DFT results

formula	symmetry	system	functional	isomer shift at Sn nuclei (CaSnO3 or SnO2 standard) [mm/s]	quadrupolar splitting for Sn [mm/s]	V_zz at the Sn nucleus [×10²¹ V/m²]	η of the EFG at Sn
Pt4CuSn intermetallic	C2/m, monoclinic	119Sn nuclear gamma resonance (NGR) spectrum	r²SCAN	1.19	0.45	-5.16	0.55
Li4Sr2PbSn intermetallic	Pmm2, orthorhombic	119Sn nuclear gamma resonance (NGR) spectrum	r²SCAN	1.77	-0.63	7.61	0.04